First-principles data

Task: estimate the PBE result for Ga$_4$O$_8$Sn in C2/m, #12.
Answer: shortest O–X distance (X in the first shell) 1.855 angstrom and maximum first-shell bond length around oxygen 2.122 angstrom